Computed values

Within r2SCAN+rVV10, Ni2TaTeSe [Pnma, no. 62] is found to have a shear modulus of 27.1 GPa, a Young's modulus of 69.9 GPa, a Poisson ratio of 0.29, a density of 9.08 g/cm³, a hydrostatic bulk modulus of 40.4 GPa and a universal anisotropy index of 4.2.
Within r2SCAN+rVV10, Li3MgPt4Te4 [P-43m] is found to have a shear modulus of 32 GPa and a Young's modulus of 85 GPa.
Within r2SCAN meta-GGA, the yttrium iron ruthenium germanide YFeRuGe2 [I-4m2, no. 119] is found to have a shear modulus of 58.9 GPa, a Young's modulus of 154 GPa, a Poisson ratio of 0.31, a density of 7.62 g/cm³, a hydrostatic bulk modulus of 134 GPa and a universal anisotropy index of 0.10.
Within r2SCAN+rVV10, C18H28Br2 [P-1] is found to have a shear modulus of 5.8 GPa, a Young's modulus of 15.0 GPa, a Poisson ratio of 0.30, a density of 1.60 g/cm³, a hydrostatic bulk modulus of 11.5 GPa and a universal anisotropy index of 3.3.
YSc2Ag3 intermetallic [P4/mmm, no. 123] was studied in r2SCAN meta-GGA, where its shear modulus equals 31.2 GPa, its Young's modulus equals 83.3 GPa, its Poisson ratio equals 0.33, its density equals 6.58 g/cm³, its hydrostatic bulk modulus equals 83.0 GPa and its universal anisotropy index equals 0.48.
fergusonite NbLaO4 [C2/c, no. 15] was studied in r2SCAN meta-GGA, where its shear modulus equals 39 GPa and its Young's modulus equals 104 GPa.
Within r2SCAN meta-GGA, ordered Hg0.5Cd0.5Se0.5S0.5 [R3m, no. 160] is found to have a shear modulus of 15 GPa and a Young's modulus of 41 GPa.
Within r2SCAN meta-GGA, the lithium barium beryllium boride Li6Ba6BeB47 [P4mm, no. 99] is found to have a shear modulus of 119 GPa and a Young's modulus of 279 GPa.
Within r2SCAN meta-GGA, TiW intermetallic [Fd-3m, no. 227] is found to have a shear modulus of 53 GPa and a Young's modulus of 144 GPa.
Within r2SCAN+rVV10, La3GeSb [Cmcm, no. 63] is found to have a shear modulus of 28.7 GPa, a Young's modulus of 71.8 GPa, a Poisson ratio of 0.25, a density of 6.29 g/cm³, a hydrostatic bulk modulus of 45.8 GPa and a universal anisotropy index of 0.79.
CrMgSF5 [P1, no. 1] was studied in r2SCAN+U, where its shear modulus equals 4.5 GPa, its Young's modulus equals 12.2 GPa, its Poisson ratio equals 0.34, its density equals 2.33 g/cm³, its hydrostatic bulk modulus equals 7.4 GPa and its universal anisotropy index equals 11.
Within r2SCAN meta-GGA, HfPtZn2 intermetallic [Cmcm, no. 63] is found to have a shear modulus of 53.8 GPa, a Young's modulus of 143 GPa, a Poisson ratio of 0.33, a density of 12.9 g/cm³, a hydrostatic bulk modulus of 140 GPa and a universal anisotropy index of 1.5.
Within r2SCAN meta-GGA, ordered ZnSnAs0.5P1.5 [C2, no. 5] is found to have a shear modulus of 42 GPa and a Young's modulus of 104 GPa.
Ca8Mg intermetallic [I4/mmm, no. 139] was studied in r2SCAN meta-GGA, where its shear modulus equals 9.8 GPa, its Young's modulus equals 25.1 GPa, its Poisson ratio equals 0.28, its density equals 1.58 g/cm³, its hydrostatic bulk modulus equals 18.8 GPa and its universal anisotropy index equals 4.2.
the yttrium magnesium hafnium oxide Y2MgHfO6 [R3, no. 146] was studied in r2SCAN meta-GGA, where its shear modulus equals 72.8 GPa, its Young's modulus equals 186 GPa, its Poisson ratio equals 0.28, its density equals 6.24 g/cm³, its hydrostatic bulk modulus equals 131 GPa and its universal anisotropy index equals 0.31.
Within r2SCAN+rVV10, Ga5As3Se3 [Pmm2] is found to have a shear modulus of 31.6 GPa, a Young's modulus of 79.4 GPa, a Poisson ratio of 0.26, a density of 5.17 g/cm³, a hydrostatic bulk modulus of 54.1 GPa and a universal anisotropy index of 1.0.
the lutetium niobium silicide LuNbSi [P4/nmm, no. 129] was studied in r2SCAN meta-GGA, where its shear modulus equals 52 GPa and its Young's modulus equals 135 GPa.
Within r2SCAN meta-GGA, GdRuGa3 [Pm-3m] is found to have a shear modulus of 65.5 GPa, a Young's modulus of 166 GPa, a Poisson ratio of 0.27, a density of 8.82 g/cm³, a hydrostatic bulk modulus of 118 GPa and a universal anisotropy index of 0.37.
ZrHg [P4/mmm] was studied in r2SCAN+rVV10, where its shear modulus equals 52 GPa and its Young's modulus equals 135 GPa.
ordered Ba0.5Sr1.5BiFeO6 [P1, no. 1] was studied in r2SCAN+U, where its shear modulus equals 67 GPa and its Young's modulus equals 175 GPa.
SrAu2Ga2 [P4/nmm] was studied in r2SCAN meta-GGA, where its shear modulus equals 24.0 GPa, its Young's modulus equals 65.2 GPa, its Poisson ratio equals 0.36, its density equals 9.65 g/cm³, its hydrostatic bulk modulus equals 77.1 GPa and its universal anisotropy index equals 0.77.
Y2O6 [R-3c, no. 167] was studied in r2SCAN meta-GGA, where its shear modulus equals 73 GPa and its Young's modulus equals 184 GPa.
the indium vanadium rhenium oxide In7V8ReO32 [C2/m, no. 12] was studied in r2SCAN meta-GGA, where its shear modulus equals 45 GPa and its Young's modulus equals 117 GPa.
Sc2MgPt2 intermetallic [P4/mbm, no. 127] was studied in r2SCAN meta-GGA, where its shear modulus equals 27.0 GPa, its Young's modulus equals 75.0 GPa, its Poisson ratio equals 0.39, its density equals 8.80 g/cm³, its hydrostatic bulk modulus equals 114 GPa and its universal anisotropy index equals 1.7.